Q: What does r2SCAN+rVV10 give for Rb<sub>3</sub>Y<sub>2</sub>PuSe<sub>6</sub> in C2/m, #12?
A: The Pu local moment is 4.83 μB.

Task: estimate the r2SCAN result for Y6FeIn2 in P-62m.
Answer: Fe local moment -2.66 μB and In local moment -0.05 μB

Q: What does r2SCAN give for PdIrTeO6 in P-31c?
A: The Pd local moment is 1.12 μB and the Ir local moment is -0.26 μB.

Q: What does r2SCAN give for ScRh<sub>2</sub>Bi in Fm-3m, #225?
A: The Rh local moment is 0.29 μB and the Bi local moment is 0.04 μB.

Task: estimate the r2SCAN result for VFe<sub>2</sub>Pt<sub>8</sub> in C2/m, #12.
Answer: V local moment -1.61 μB and Fe local moment 3.41 μB

Q: What does r2SCAN+U give for CeZrF<sub>7</sub> in P2<sub>1</sub>, #4?
A: The Ce local moment is 0.94 μB.

Q: What does r2SCAN give for Fe<sub>10</sub>GaB<sub>3</sub> in Fm-3m, #225?
A: The Ga local moment is -0.08 μB and the B local moment is -0.22 μB.

Task: estimate the r2SCAN result for Ti<sub>6</sub>ZnC in R-3, #148.
Answer: Ti local moment 0.12 μB

Task: estimate the r2SCAN result for Na2CrSe3 in C2/m.
Answer: Cr local moment 2.78 μB

Task: estimate the r2SCAN result for Ni<sub>3</sub>Rh<sub>3</sub>Pt in R-3, #148.
Answer: Ni local moment 0.97 μB, Rh local moment 0.75 μB and Pt local moment 0.37 μB

Task: estimate the r2SCAN+U result for Co2PaUO8 in I-4m2.
Answer: Pa local moment 0.08 μB and U local moment -0.13 μB

Q: What does r2SCAN+rVV10 give for UOSeI in R3m, #160?
A: The U local moment is 1.00 μB, the O local moment is -0.06 μB and the Se local moment is -0.13 μB.